DFT results

Compound & Space group & Case & Method & Remark & Result \\
\hline
orthorhombic Si2N2O & Cmc21 & migration of the Sn interstitial, q=+2 & DFT-HSE06 & - & migration barrier (along [0 0 1]) 0.97 eV \\
MnTiO3-II & - & - & r2SCAN+DMFT at 600 K & - & magnetic ions' share of the states at the poorer edge of the gap by DMFT, taken as 0 if there is no gap or a wide band sets it 0.00 % \\
a-Al0.38Ca0.34Si0.28O1.47 & - & - & DFT-r2SCAN & a learned potential made the glass & static dielectric constant 8.354 \\
Na2YGaCl6 & R3 & - & r2SCAN+rVV10 & - & field gradient Vzz (Y) 0.31 ×10²¹ V/m²; field gradient's asymmetry (Y) 0.00; field gradient Vzz (Ga) 0.97 ×10²¹ V/m²; field gradient's asymmetry (Ga) 0.00; quadrupole coupling size (Ga) 4.01 MHz; highest NQR line (Ga) 2.01 MHz \\